Computed values

At the r2SCAN level, W<sub>2</sub>Ce<sub>2</sub>N<sub>5</sub>H (Amm2, No. 38) shows a number of electrons in occupied 2p states per N atom of 4.0, a normalized first moment of the occupied N 2p projected density of states about E<sub>F</sub> of -4.41 eV, a number of electrons in occupied 1s states per H atom of 1.2 and a normalized first moment of the occupied H 1s projected density of states about E<sub>F</sub> of -6.12 eV.